DFT results

At the MACE-MPA-0 (machine-learned potential) level, the potassium lithium niobium sulfide KLiNb2S6 (R32) shows a conventional cell volume (hexagonal axes) of 646.8 Å³ and a number of formula units Z of 3.
At the DFT-HSE06 level, GaIn3P2Sb2 (C2) shows a unit cell volume of 455.0 Å³, a number of atoms in the cell of 16 and a volume per atom of 28.44 Å³.
According to DFT-PBE, A15 Nb3Si has a unit-cell volume (Z = 2) of 133.6 Å³ and a volume per atom of 16.70 Å³.
According to DFT-r2SCAN, HfLa2N2O4Ti (Pc) has a volume of the conventional unit cell of 263.6 Å³ and a number of atoms in the cell of 20.
According to rVV10, CdO2Pb2S2Zn (P3m1) has a volume of the unit cell of 169.7 Å³ and a number of atoms in the cell of 8.
At the DFT-r2SCAN level, the scandium tin oxide Sc2SnO2 (I4/mmm) shows a cell volume (Z = 2) of 170.8 Å³.
According to DFT-r2SCAN, Cu2S2SiTe2Zn (C2) has a unit cell volume (Z = 2) of 352.8 Å³.
According to MACE-MPA-0 (machine-learned potential), AgGeSb (P6_3mc) has a conventional cell volume of 146.3 Å³ and a number of formula units Z of 2.
At the PET-OMat-S (machine-learned potential) level, the hafnium vanadium silicide HfV3Si4 (Pm) shows a unit cell volume of 113.8 Å³, a number of formula units Z of 1 and a volume per atom of 14.22 Å³.
According to r²SCAN+rVV10, the cesium gold tantalum sulfide Cs2AuTaS4 (C2) has a volume of the conventional unit cell of 503.8 Å³, a number of formula units Z of 2 and a volume per atom of 31.49 Å³.
At the DFT-PBEsol level, the indium scandium gallium nitride In2ScGaN4 (R3m) shows a volume of the unit cell (hexagonal axes) of 274.5 Å³ and a number of formula units Z of 3.
At the PET-MAD-S 1.6 (machine-learned potential) level, the magnesium cadmium zinc selenide MgCd2Zn2Se5 (R3m) shows a volume of the conventional unit cell (hexagonal axes) of 774.4 Å³, a number of formula units Z of 3 and a volume per atom of 25.81 Å³.